DFT results

compound & space group & case & functional & remark & result \\
\hline
tetragonal BaCa5 & P4/mmm & - & r²SCAN & - & shear modulus 7.5 GPa; Young's modulus 19.3 GPa; Poisson ratio 0.29; density 2.01 g/cm³; hydrostatic bulk modulus 15.5 GPa; universal anisotropy index 2.4 \\
Ho5CuS4 & C2/m & (101) surface & r²SCAN & - & surface energy 0.82 J/m2 \\
monoclinic NaEr(PO4)F & C2/m & holes & r2SCAN + spin-orbit coupling & The holes are so heavy that they may hop rather than move in bands, which the calculation assumes & Seebeck coefficient at 900 K (doping 1e+18 per cm³) 892 μV/K; Seebeck coefficient at 900 K (doping 1e+19 per cm³) 694 μV/K; Seebeck coefficient at 900 K (doping 1e+20 per cm³) 496 μV/K; Seebeck coefficient at 900 K (doping 1e+21 per cm³) 298 μV/K \\
BaAg2Au & R3m & - & r²SCAN & - & energy of formation -0.39 eV/atom \\